At the DFT (r2SCAN) level, Ba2IrO4 (I4/mmm) (uniaxial strain ∥ [110]: -1.5%, transverse dimensions constant) shows a density of states N(E) averaged over approximately EF ± 0.2 eV of 0.487 states/eV per atom, an elastic strain energy of 2.623 meV/atom and a σ_uniaxial (tensile > 0) of -3.749 GPa.
At the DFT (r2SCAN) level, iron diboride (P6/mmm) (lattice fixed to that of MoB2) shows a density of states N(E) averaged over approximately EF ± 0.2 eV of 0.341 states/eV per atom, a mean Fermi speed of 4.445 10⁵ m/s, a spin polarisation in the vicinity of the Fermi level of -59.13 % and a max. atomic spin moment ms of 3.224 μ_B.